First-principles data

1. Ca$_3$Cu$_2$O$_4$Br$_2$ (I4/mmm): PBEsol+DMFT coefficient of the T-linear term in the electronic heat capacity 19.40 mJ/(mol K²)